DFT results

Crystal & Space group & System & Method & Remark & Surface energy [J/m2] \\
\hline
HgI₂ & P3̄m1 & (011̄3) face & r²SCAN+rVV10 & perhaps lowered by a distortion & 0.16 \\
CoGa₃La₃Sn₂ & P6̄2m & (101̄0) face, t_film = 12.8 Å & GAM & doubtful: it includes the strain energy of another functional's geometry & 0.64 \\
Au₅Zn₂ & C2/c & (0 0 1) face, t_film = 11.0 Å & PBEsol & - & 1.07 \\
Cu2ZrTe2S & C2/m & (40-1) surface, ending in Te over half a plane of Cu and Te & r²SCAN & - & 0.24 \\
GeMgN₂ & I4̄2d & (1 1 0) face, t_film = 10.0 Å & PBEsol & - & 1.87 \\
MoZn₃ & Pm3̄m & (1 1 1) face, t_film = 11.0 Å & vdW-DF-cx & doubtful: it includes the strain energy of another functional's geometry & 2.16 \\
CoFe₃Ga & R3̄m & (112̄3) face & r²SCAN & - & 2.30 \\
Mg₅S₄Se & I4/mmm & (1 0 0) face, t_film = 7.4 Å & rSCAN & doubtful: it includes the strain energy of another functional's geometry & 0.89 \\
MgRu₆Zr₅ & Immm & (1 0 1) face & r²SCAN & - & 2.42 \\
B₂FeMn₂ & Cmmm & (0 1 0) face & r²SCAN & - & 2.54 \\
DyCu4Hg & F-43m & (100) surface & r²SCAN & - & 1.57 \\
Al₁₁La & I4₁/amd & (3 1 2) face & r²SCAN & - & 0.91 \\
CoHf₂Re & Fm3̄m & (2 1 1) face & r²SCAN & - & 2.83 \\
Mo₃O₈Zn₂ & P6₃mc & (101̄0) face, terminated by half a layer of O, with O beneath & r²SCAN+U & - & 1.93 \\
Tl2ZrBr6 & C2/m & (110) surface, 11.9 Å film & HSE06 & doubtful: the cells may differ in a second way, such as a distortion that only some of them made, so their differences needn't come from the stated change & 0.01 \\
Fe6GaAl & P4/mmm & (112) surface, ending in Fe6GaAl over Fe6GaAl & r²SCAN & - & 2.09 \\
C₂H₄O₆P₂Sn₂ & P2₁/c & (1 1 1̄) face, terminated by Sn (out of SnC), with O, O, half a layer of O, P, HO, Sn, H, H₂PO₂, C (out of SnC) and C beneath & r²SCAN+rVV10 & - & 0.62 \\
Ga₂Pd₆Sc & C2/m & (0 1 0) face, t_film = 4.5 Å & r²SCAN & - & 1.20 \\
CuPt₇Rh₁₆ & Cm & (1 1 1) face & r²SCAN & - & 2.43 \\
V5Te4 & C2/m & (100) surface, ending in Te over V & r²SCAN & - & 0.42 \\
NiPSc & Pnma & (0 1 0) face, t_film = 3.7 Å & PBEsol & - & 2.10 \\
B₄Ru & Pmmn & (1 2 0) face & r²SCAN & - & 2.42 \\
InS₃Zr & P3̄1m & (0001) face & r²SCAN+rVV10 & - & 0.15 \\
B₃Co₂Fe₃ & I4̄2m & (1 1 2) face & r²SCAN & - & 2.46 \\